Calculated properties

DFT (r2SCAN) run on BaCaAu2As2 [P-3m1] (remark: metallic, and in good metals electrons carry most of the heat) finished: ratio of bulk to shear moduli (K/G) = 1.83, P-wave velocity VP = 3.69 km/s, vt = 2.07 km/s, mean sound velocity vm = 2.31 km/s, Debye temperature = 236 K, κL,min = 0.51 W m-1 K-1
DFT (r2SCAN) run on PdGeF6 [R-3] finished: magnetic moment = 0.0 Bohr magnetons per atom
hybrid DFT (HSE06) run on Na3NpHf2N6 [C2/m] finished: calculated electronic band gap = 2.0 eV
hybrid DFT (HSE06) run on CdIBr [P3m1] finished: calculated electronic band gap = 3.2 eV